Calculated properties

- rubidium beryllium oxide (Rb$_{4}$BeO$_{3}$) in P$\bar{1}$, #2: r²SCAN shear modulus 13.3 GPa, Young's modulus 35.1 GPa, Poisson ratio 0.32, density 4.09 g/cm³, hydrostatic bulk modulus 31.2 GPa, universal anisotropy index 1.1
- La2Te3 in Pnma: r2SCAN+rVV10 net moment 0.00 μB per atom
- CaPuO4 in R-3m, (11-20) surface, 5.8 Å film: r²SCAN (remark: doubtful) work function 4.73 eV
- intermetallic SrCa$_{2}$Ga$_{2}$Al$_{2}$ in R$\bar{3}$m, #166: r²SCAN electrons per atom (filled shells, Ga 4s) 1.2, band centre from the Fermi level (filled shells, Ga 4s) -6.94 eV, electrons per atom (filled shells, Ga 4p) 3.0, band centre from the Fermi level (filled shells, Ga 4p) -2.43 eV, electrons per atom (filled shells, Al 3p) 2.7, band centre from the Fermi level (filled shells, Al 3p) -2.45 eV
- rhodium vanadium telluride (Rh$_{2}$VTe$_{6}$) in C2/m, #12: r2SCAN+rVV10 density 7.33 g/cm³
- intermetallic HfTiZn$_{4}$ in Pmmm, #47: r²SCAN nearest neighbours (Zn–Zn) 2.40 Å, nearest neighbours (Ti–Zn) 2.86 Å, nearest neighbours (Hf–Zn) 2.90 Å
- palladium zinc antimonide (Pd$_{8}$ZnSb$_{2}$) in Immm, #71: r²SCAN permittivity at 633 nm (ε1) -8.8, permittivity at 633 nm (ε2) 20
- erbium vanadium oxide (ErVO$_{4}$) in I4$_{1}$/amd, #141, at 600 kelvin: r²SCAN frequency below which heat is carried (50%) 66 cm-1, frequency below which heat is carried (90%) 294 cm-1
- Li$_{3}$SbS$_{4}$ in P$\bar{4}$3m, #215, +1% biaxial strain in (001), no Poisson relaxation: r²SCAN lowest optical phonon at the zone centre (negative if imaginary) 126.0 cm⁻¹, mean electronic relative permittivity 4.114, long-wavelength refractive index (mean over directions) 2.028
- a-ZnO-GeO$_{2}$-Ga$_{2}$O$_{3}$-WO$_{3}$ (31.9 mol% GeO$_{2}$, 10.6 mol% WO$_{3}$ and 6.4 mol% Ga$_{2}$O$_{3}$, balance ZnO): r2SCAN+rVV10 (remark: a learned potential made the glass) harmonic heat capacity (500 K) 0.539 J/(g K), harmonic heat capacity (600 K) 0.558 J/(g K)
- LaRuCoB2 in I-4m2, neutral Co-on-Ru antisite, 25-atom cell: PBEsol density of states within about 0.4 eV of the Fermi level 0.435 states/eV per atom
- calcium titanium fluoride (CaTiF$_{6}$) in C2/m, #12: AM05 theoretical widest gap near the Fermi level 4.796 eV, theoretical gap between filled and empty levels 4.796 eV
- intermetallic TiTa$_{5}$Mn$_{4}$ in P4/mmm, #123: r²SCAN elastic constant (C11) 450 GPa, elastic constant (C12) 117 GPa, elastic constant (C13) 133 GPa, elastic constant (C33) 365 GPa, elastic constant (C44) 97.6 GPa, elastic constant (C66) 83.2 GPa
- calcium zirconium vanadium oxide (CaZrV$_{2}$O$_{8}$) in I$\bar{4}$m2, #119, O monovacancy ($\mathrm{v_{O}}$), 8i site, fractional coordinates 0.32, 0, 0.06, growth regime where this defect forms most readily: r2SCAN with HSE06 band edges (remark: further charges may be stable) formation energy with Fermi level at valence band top (charge +2) -3.76 eV, formation energy with Fermi level at valence band top (charge +1) -0.73 eV, formation energy with Fermi level at valence band top (charge 0) 2.95 eV
- holmium thulium yttrium nitride (HoTm$_{2}$YN$_{4}$) in P2/m, #10: r²SCAN electron density of states mass 0.58 m_e, effective density of conduction states at 300 K 1.1e+19 per cm³, distance to the next conduction band 0.00 eV, hole mass 0.48 m_e, hole density of states mass 1.2 m_e, effective density of valence states at 300 K 3.1e+19 per cm³
- francium vanadium bromide (Fr$_{3}$V$_{2}$Br$_{9}$) in P6$_{3}$/mmc, #194: r2SCAN+U+rVV10 energy above hull 0.0 meV/atom, density 5.25 g/cm³, formation energy with spin-orbit coupling -1.527 eV/atom
- Sc$_{2}$Zr$_{10}$Ga$_{4}$C$_{7}$Br in R$\bar{3}$m, #166: PBEsol bulk modulus 137 GPa
- a-Ti$_{0.61}$Si$_{0.39}$O$_{2}$: r2SCAN+rVV10 (remark: a learned potential made the glass) mean Born charge (O) -2.17 e, mean Born charge (Si) 3.82 e, mean Born charge (Ti) 4.68 e
- Ba2Ca2Bi2S in I4/mmm: HSE06 with spin–orbit coupling mean electron mass 0.21 electron masses
- intermetallic Ba$_{2}$IrPtAl$_{4}$ in Amm2, #38: r²SCAN states at the Fermi level per eV per atom of its element (Ba 5d) 0.63, states at the Fermi level per eV per atom of its element (Ir 5d) 0.46, states at the Fermi level per eV per atom of its element (Pt 5d) 0.21, states at the Fermi level per eV per atom of its element (Al 3p) 0.51
- CaF2-type CoSi$_{2}$: r²SCAN rise of the highest Raman-active line for 1% of linear compression 21.2 cm⁻¹
- Y$_{2}$O$_{2}$Te in Fddd, #70: r²SCAN electron mass (along c) 0.58 m_e, electron mass (along a) 0.68 m_e, electron mass (along b) 1.5 m_e
- monoclinic Ga$_{2}$O$_{3}$, In–In complex ($\mathrm{In_{Ga}}$–$\mathrm{In_{Ga}}$): HSE06 binding energy (positive if they attract) (Fermi level at the host's own trapped hole's level) 0.01 eV, binding energy (positive if they attract) (Fermi level at mid-gap) 0.01 eV, binding energy (positive if they attract) (Fermi level at the conduction band's bottom) 0.01 eV, binding energy (positive if they attract) (between neutral defects) 0.01 eV
- Cu3Au(111) on LiTaO3(11−20) (lithium niobate structure): r2SCAN+rVV10 spacing 1.67 Å